First-principles data

Within r2SCAN, trigonal Ca1 H1 In1 Si1 (P3m1) is found to have a conventional cell volume (4 atoms) of 79.53 Å³ and a volume per atom of 19.88 Å³.

cubic C1 Si7 (P-43m) was studied in SCAN, where its unit-cell volume equals 138.0 Å³, its number of formula units Z equals 1 and its volume per atom equals 17.25 Å³.

Within PBEsol, rhombohedral Al3 In2 N3 P2 (R3m) is found to have a unit cell volume (hexagonal axes, Z = 3) of 475.4 Å³ and a volume per atom of 15.85 Å³.

Within r²SCAN+rVV10, tetragonal Hg2 Nb5 Te2 (I4/mmm) is found to have a volume of the conventional unit cell (18 atoms) of 400.7 Å³.

Within r2SCAN, Mn2Fe6O11 (C2/m) is found to have a conventional cell volume (38 atoms) of 410.4 Å³.

Within PBEsol, KLaS2 (R-3m) is found to have a conventional cell volume (hexagonal axes, Z = 3) of 338.1 Å³.

Within PBEsol+D3, trigonal Al4 As1 P2 Sb1 (P3m1) is found to have a unit cell volume of 182.2 Å³ and a number of formula units Z of 1.

Within r²SCAN+rVV10, K2PdBr4 (P4/mmm) is found to have a volume of the conventional unit cell of 227.4 Å³ and a number of atoms in the cell of 7.

Ti2PtNiAl2 (P-6m2) was studied in r2SCAN, where its cell volume V (6 atoms) equals 87.49 Å³.

Within r2SCAN, tetragonal Au1 Sc5 Se4 (I4/m) is found to have a unit-cell volume (Z = 2) of 414.8 Å³ and a volume per atom of 20.74 Å³.

Within PBEsol, orthorhombic Co1 Mn1 Si1 (Pnma) is found to have a volume of the unit cell (12 atoms) of 137.1 Å³ and a volume per atom of 11.43 Å³.

monoclinic Mo1 Pt4 Rh1 (C2/m) was studied in r2SCAN, where its volume of the unit cell equals 179.3 Å³, its number of formula units Z equals 2 and its volume per atom equals 14.94 Å³.

Ti2Ta2PtC3 (P63/mmc) was studied in r2SCAN, where its unit cell volume equals 195.4 Å³, its number of atoms in the cell equals 16 and its volume per atom equals 12.21 Å³.

Within PET-OMat-S (machine-learned potential), tetragonal Hf1 Mn1 Ni1 Rh1 (P-42m) is found to have a unit cell volume (Z = 4) of 240.4 Å³ and a volume per atom of 15.03 Å³.

Within MACE-MPA-0 (machine-learned potential), tetragonal Ba3 Se6 Ti2 (I4/mmm) is found to have a volume of the conventional unit cell (Z = 2) of 655.3 Å³.

chalcostibite CuSbS2 (Pnma) was studied in PBE, where its unit cell volume (Z = 4) equals 340.7 Å³.